At the r²SCAN level, PtCo3SiGe in Pm, monoclinic (remark: another spin order may be lower) shows a total magnetic moment of 2.69 μB per formula unit.
According to PBEsol, TiNbO4 in P2_1/c, monoclinic has a total magnetic moment of 0.13 μB per formula unit.